Simulation summary

r2SCAN meta-GGA gives CrMnNi$_2$ (space group I4/mmm, No. 139) a total magnetic moment of 0.00 μB per formula unit.
r2SCAN+U+rVV10 gives MnZrF$_6$·5H$_2$O (space group C2, No. 5) a total magnetic moment of 0.00 μB per formula unit.